Simulation summary

r2SCAN meta-GGA gives Cs2Mg(SO4)2·6H2O (P21/c) an incompressibility of 26 GPa. phonons alone in r²SCAN, at 300 K predicts that Ti3NbN4 (Pm-3m, #221) has an electron λ_mfp (300 K, r2SCAN, any SOC correction applied) of 2.3 nm and a r2SCAN electron-phonon resistivity at 300 K, SOC-corrected where applicable of 25.77 μΩ·cm. r²SCAN+rVV10 predicts that Sr2CaBi2 (P-3m1, #164) has an energy above hull (E_hull) of 64 meV per atom, a cohesive energy per atom of 3.28 eV atom⁻¹, a density ρ of 5.51 g/cm^3 and a spin-orbit-corrected formation energy per atom of -1.018 eV atom⁻¹. r²SCAN+rVV10 shifted to the HSE06 gap predicts that NH4HPO3F (P-1, #2) has a refractive index in the long-wavelength limit of 1.51, a clamped-ion dielectric permittivity ε(∞) of 2.27, a real part of the complex refractive index at 589 nm of 1.52, a long-wavelength refractive-index anisotropy of 0.056, a birefringence at 589 nm of 0.058 and an Abbe number (ν_d) of 91. HSE06 hybrid DFT predicts that the Mg_Ti-Mg_Ti complex in anatase TiO2 (I41/amd, #141) (remark: the host may rearrange around Mg_Ti–Mg_Ti(-1)) has a transition level ε(−/4−) measured from the VBM of 1.61 eV and a transition level ε(−/4−) measured down from the CBM of 2.04 eV. MACE-MPA-0 (machine-learned potential) predicts that Ti4Mg3 (I4/mmm, #139) has an incompressibility of 69 GPa. PBEsol+D3(BJ) predicts that Ba2ZnPb (Fm-3m, #225) has an aggregate compressional wave velocity V_P of 3.098 km/s, an aggregate shear-wave velocity V_S of 1.765 km/s and a Debye temperature from elastic wave velocities of 181.6 K. r²SCAN+U gives KV(SO4)2 (R-3, #148) an avg. Bader vol. (K) of 20.5 Å^3, an avg. Bader vol. (V) of 7.9 Å^3, an avg. Bader vol. (S) of 3.5 Å^3 and an avg. Bader vol. (O) of 15.3 Å^3.